{"compound": "BVO", "space_group": "Pbcn", "system": "chlorine-on-oxygen substitution (Cl_{O}), 8d site (0.15, 0.31, 0.04)", "method": "r²SCAN with HSE06 band edges", "remark": "further charges may be stable", "emission width at 300 K (hole capture at charge 0) [eV]": 0.62}
{"compound": "Sr6ScAl(BO3)6", "space_group": "R-3", "system": "lithium-on-strontium substitution (Li_{Sr})", "method": "r²SCAN with HSE06 band edges", "remark": "further charges may be stable", "emission width at 300 K (electron capture at charge 0) [eV]": 0.80}
{"compound": "Ba2PtZrO6", "space_group": "Fm-3m", "system": "nitrogen-on-oxygen substitution (N_{O})", "method": "r²SCAN with HSE06 band edges", "emission width at 300 K (hole capture at charge -1) [eV]": 0.50}
{"compound": "Mg2Sn2As3P", "space_group": "C2", "system": "P vacancy", "method": "r²SCAN+rVV10 with HSE06 band edges", "emission width at 300 K (hole capture at charge -1) [eV]": 0.24}
{"compound": "orthorhombic silicon diselenide", "system": "chromium-on-silicon substitution (Cr_{Si})", "method": "r²SCAN+rVV10 with HSE06 band edges", "remark": "further charges may be stable", "emission width at 300 K (electron capture at charge 0) [eV]": 0.31}
{"compound": "BN", "space_group": "F-43m", "system": "interstitial N", "method": "HSE", "emission width at 300 K (electron capture at charge 0) [eV]": 0.77}
{"compound": "CdGeN2", "space_group": "I-42d", "system": "Mn on Ge's site", "method": "r²SCAN with HSE06 band edges", "emission width at 300 K (electron capture at charge +2) [eV]": 0.42}
{"compound": "calcium hafnium sulfide", "space_group": "Pnma", "system": "manganese-on-hafnium substitution (Mn_{Hf})", "method": "r²SCAN with HSE06 band edges", "remark": "further charges may be stable", "emission width at 300 K (electron capture at charge -1) [eV]": 0.41}
{"compound": "dolomite-type barium titanium borate", "system": "titanium self-interstitial (Ti_{i})", "method": "r²SCAN with HSE06 band edges", "remark": "further charges may be stable; The perfect crystal gains by a distortion that a defect or a carrier set off in another calculation, so it is probably unstable at 0 K, and these numbers are for the undistorted form", "emission width at 300 K (hole capture at charge +3) [eV]": 0.73}
{"compound": "pseudobrookite-type magnesium dititanate", "system": "niobium-on-titanium substitution (Nb_{Ti})", "method": "r²SCAN with HSE06 band edges", "remark": "further charges may be stable", "emission width at 300 K (hole capture at charge 0) [eV]": 0.51}
{"compound": "YAG (Y3Al5O12)", "space_group": "Ia-3d", "system": "Cu on Y's site", "method": "HSE", "emission width at 300 K (hole capture at charge -2) [eV]": 0.74}
{"compound": "Mg2GeSiN4", "space_group": "Pmn21", "system": "Li on Mg's site", "method": "r²SCAN with HSE06 band edges", "remark": "further charges may be stable", "emission width at 300 K (electron capture at charge 0) [eV]": 0.52}